First-principles data

monoclinic HfO2 in P21/c, interstitial N next to interstitial N | r2SCAN (remark: N_i–N_i(+6) may not be converged; N_i can rearrange into a lower defect) | E_bind for N_i³⁺ + N_i³⁺ ⇌ (N_i–N_i)⁶⁺ (positive means attraction): -1.19 eV